| Formula | Symmetry | Method | Relative contribution of acoustic phonons to the resistivity for conduction electrons, to the nearest 5 per cent [%] | Electron momentum relaxation time [fs] | Mobility of electrons along the most favourable axis, calculated with full matrix elements [cm²/Vs] | Thermopower magnitude at an electron density of 10¹⁸ cm⁻³ from the same model [uV/K] | Conduction-band density-of-states mass from the HSE06 band structure [m0] | Acoustic-phonon contribution to the hole resistivity, to the nearest 5% [%] |
|---|---|---|---|---|---|---|---|---|
| zinc-blende MgSe | F-43m | PBEsol, with HSE06's band energies | 10 | 40 | 320 | 250 | 0.21 | 20 |